- Ba3SrGe2O6 (space group P-3m1, trigonal): r2SCAN cell volume V 223.6 Å³, number of formula units Z 1
- CoAu3 (space group Pm-3m, cubic): PBEsol (remark: not the ground state) cell volume V (Z = 1) 62.20 Å³
- tungsten mononitride (space group P63mc, hexagonal): r2SCAN cell volume V (4 atoms) 47.03 Å³
- V2Co (space group I4/mcm, tetragonal): HSE06 cell volume V 146.0 Å³, number of formula units Z 4
- Pb2HfTiO6 (space group P4mm, tetragonal): r2SCAN cell volume V 135.7 Å³, number of atoms in the cell 10
- Ta3Fe2Ru (space group P4/mmm, tetragonal): r2SCAN cell volume V (6 atoms) 89.16 Å³
- ZrTi2PdNi3P4 (space group Pm, monoclinic): PBEsol cell volume V 152.8 Å³, number of atoms in the cell 11
- YPdBC (space group P4/nmm, tetragonal): PET-MAD-S 1.6 (machine-learned potential) cell volume V 108.6 Å³, number of formula units Z 2